{"compound": "monoclinic YGaInN3", "space_group": "Cm", "method": "MACE-MPA-0+D3(BJ) (machine-learned potential)", "volume of the conventional unit cell (Z = 4) [Å³]": 354.2}
{"compound": "rhombohedral YInGa2N4", "space_group": "R3m", "method": "PET-OMAD-S+D3(BJ) (machine-learned potential)", "volume of the conventional unit cell (hexagonal axes, Z = 3) [Å³]": 268.1}
{"compound": "rhombohedral PbHfO3", "space_group": "R-3", "method": "HSE06", "remark": "doubtful: it relaxed to a cell whose proportions differ from the given one's by over 8%", "volume of the conventional unit cell (hexagonal axes) [Å³]": 565.0, "number of atoms in the cell": 30}
{"compound": "kesterite-type Cu2ZnGeTe4", "method": "TPSSh", "volume of the conventional unit cell (Z = 2) [Å³]": 433.9}
{"compound": "orthorhombic MgFeF4", "space_group": "Cmmm", "method": "PBE", "volume of the conventional unit cell (12 atoms) [Å³]": 143.3, "volume per atom [Å³]": 11.94}
{"compound": "tetragonal Nb2WAl", "space_group": "P4/mmm", "method": "PET-MAD-S 1.6 (machine-learned potential)", "volume of the conventional unit cell [Å³]": 67.48, "number of formula units Z": 1}
{"compound": "tetragonal TaPt2Al", "space_group": "P4/mmm", "method": "r2SCAN", "volume of the conventional unit cell [Å³]": 60.87, "number of atoms in the cell": 4}
{"compound": "orthorhombic ZnAlAsSe", "space_group": "Pmm2", "method": "HSE06", "volume of the conventional unit cell (4 atoms) [Å³]": 92.32}
{"compound": "GaAlNAs", "space_group": "Pmm2", "method": "MACE-MPA-0 (machine-learned potential)", "remark": "doubtful: it relaxed to a cell whose proportions differ from the given one's by over 8%", "volume of the conventional unit cell (Z = 1) [Å³]": 64.93}
{"compound": "rhombohedral Sr2MnBr6", "space_group": "R-3", "method": "r2SCAN+rVV10", "volume of the conventional unit cell (hexagonal axes) [Å³]": 862.6, "number of formula units Z": 3}
{"compound": "Mg6PdGa", "space_group": "I4/mmm", "method": "r2SCAN", "volume of the conventional unit cell [Å³]": 313.6, "number of atoms in the cell": 16}
{"compound": "Sr2Co2N3", "space_group": "P-4m2", "method": "r2SCAN", "volume of the conventional unit cell (7 atoms) [Å³]": 106.9}